Simulation summary

| Formula | Space group | Theory | Remark | Total magnetic moment per formula unit [μB] |
|---|---|---|---|---|
| Cu2Au4O3 | #5 | r2SCAN | the magnetic order is undecided | 0.00 |
| CaPtO2 | #127 | r2SCAN | - | 0.00 |